Computed values

Compound  Space group  Method  Remark  Result
KTi2F7  P2/m  r²SCAN+U  -  potassium 3p occupation number per atom 6.0; VBM-referenced center of mass of the occupied K 3p partial DOS -13.17 eV; titanium 3d occupation number per atom 1.9; VBM-referenced center of mass of the occupied Ti 3d partial DOS -3.56 eV; fluorine 2p occupation number per atom 5.6; VBM-referenced center of mass of the occupied F 2p partial DOS -5.67 eV
BaLaAgTe₂S  Cmcm, no. 63  r²SCAN+rVV10  without LO-TO splitting  top zone-centre optical mode 246 1/cm